{"compound": "C24H31BN9Tl", "space_group": "R3m", "method": "r2SCAN+rVV10", "mean Bader charge (Tl) [e]": 0.77, "mean Bader charge (B) [e]": 2.20, "mean Bader charge (C) [e]": 0.26, "mean Bader charge (N) [e]": -1.05, "mean Bader charge (H) [e]": 0.01}